Simulation summary

Calculations on ScHf2Fe9 in R-3m with PBEsol+DMFT yield an electronic heat capacity coefficient of 162.0 mJ/(mol K²).
Calculations on HfTiGe in Ima2 with PBEsol+DMFT yield an electronic heat capacity coefficient of 3.774 mJ/(mol K²).
Calculations on VAl<sub>4</sub> in Im-3m with PBEsol+DMFT yield an electronic heat capacity coefficient of 29.500 mJ/(mol K²).
With PBEsol+DMFT, we obtain for La<sub>2</sub>YNi<sub>2</sub>B<sub>2</sub>N<sub>3</sub> in I4/mmm an electronic heat capacity coefficient of 9.50 mJ/(mol K²).
With PBEsol+DMFT, we obtain for Ti<sub>2</sub>MoGeSi<sub>5</sub> in C2 an electronic heat capacity coefficient of 6.534 mJ/(mol K²).
With PBEsol+DMFT, we obtain for Hf3NbC2Si2 in P3m1 an electronic heat capacity coefficient of 10.232 mJ/(mol K²).
Calculations on anti-CdI2-type dititanium oxide (Ti2O) (+1.5% shear, axes [11-20] and [1-100]) with PBEsol+DMFT yield an electronic heat capacity coefficient of 3.024 mJ/(mol K²).
With PBEsol+DMFT, we obtain for D022 VPt3 in I4/mmm (+2.4% biaxial strain in the (001) plane, other dimensions held) an electronic heat capacity coefficient of 16.164 mJ/(mol K²).
Calculations on RuSi in Pnma with PBEsol+DMFT yield an electronic heat capacity coefficient of 3.836 mJ/(mol K²).
With PBEsol+DMFT, we obtain for Nb<sub>2</sub>Cu<sub>3</sub>Al in P6<sub>3</sub>/mmc an electronic heat capacity coefficient of 27.198 mJ/(mol K²).
With PBEsol+DMFT, we obtain for TaPd<sub>7</sub> in Fm-3m an electronic heat capacity coefficient of 9.440 mJ/(mol K²).
With PBEsol+DMFT, we obtain for HfZrMoNi in P4mm an electronic heat capacity coefficient of 9.772 mJ/(mol K²).
Calculations on Ru<sub>2</sub>IrSi<sub>3</sub> in P4/mmm with PBEsol+DMFT yield an electronic heat capacity coefficient of 7.698 mJ/(mol K²).
Calculations on Y<sub>2</sub>CoNiSe<sub>6</sub> in R-3 with PBEsol+DMFT yield an electronic heat capacity coefficient of 21.15 mJ/(mol K²).
Calculations on CaCoZn<sub>3</sub> in Pm-3m with PBEsol+DMFT yield an electronic heat capacity coefficient of 5.745 mJ/(mol K²).
With PBEsol+DMFT, we obtain for CdSr<sub>2</sub>RhO<sub>5</sub> in Immm an electronic heat capacity coefficient of 6.399 mJ/(mol K²).
With PBEsol+DMFT, we obtain for Co<sub>4</sub>SiGe in Pmc2<sub>1</sub> an electronic heat capacity coefficient of 31.008 mJ/(mol K²).
With PBEsol+DMFT, we obtain for TaCo in P4/nmm an electronic heat capacity coefficient of 9.200 mJ/(mol K²).
With PBEsol+DMFT, we obtain for TaRh in P4/mmm an electronic heat capacity coefficient of 3.502 mJ/(mol K²).
Calculations on WCoPt<sub>6</sub> in Fmmm with PBEsol+DMFT yield an electronic heat capacity coefficient of 36.328 mJ/(mol K²).
Calculations on V3Mo3Au2 in R32 with PBEsol+DMFT yield an electronic heat capacity coefficient of 43.072 mJ/(mol K²).
With PBEsol+DMFT, we obtain for Rh5Co in P-3m1 (+0.5% biaxial strain in the (0001) plane) an electronic heat capacity coefficient of 37.092 mJ/(mol K²).
With PBEsol+DMFT, we obtain for VWO5 in C2/c an electronic heat capacity coefficient of 13.300 mJ/(mol K²).
Calculations on TiTaAlC in P-6m2 with PBEsol+DMFT yield an electronic heat capacity coefficient of 3.284 mJ/(mol K²).
Calculations on CrCo<sub>6</sub>Sn in P4/mmm with PBEsol+DMFT yield an electronic heat capacity coefficient of 38.376 mJ/(mol K²).
With PBEsol+DMFT, we obtain for Ca<sub>2</sub>RhGaN in P4/mmm an electronic heat capacity coefficient of 6.070 mJ/(mol K²).
With PBEsol+DMFT, we obtain for MoW<sub>2</sub> in Cmme an electronic heat capacity coefficient of 3.549 mJ/(mol K²).
Calculations on V<sub>6</sub>Mn<sub>4</sub>CoPd in I4/mmm with PBEsol+DMFT yield an electronic heat capacity coefficient of 43.15 mJ/(mol K²).
Calculations on a (10-10)-oriented Ti<sub>3</sub>Co<sub>2</sub>Cu surface in P-3m1 (10.9 Å thick layer) with PBEsol+DMFT yield an electronic heat capacity coefficient of 23.730 mJ/(mol K²).
Calculations on ScNbSi in P4/nmm with PBEsol+DMFT yield an electronic heat capacity coefficient of 9.522 mJ/(mol K²).
Calculations on CrC in I41/amd with PBEsol+DMFT yield an electronic heat capacity coefficient of 8.790 mJ/(mol K²).
Calculations on Co7SnAl4 in P-3m1 with PBEsol+DMFT yield an electronic heat capacity coefficient of 97.43 mJ/(mol K²).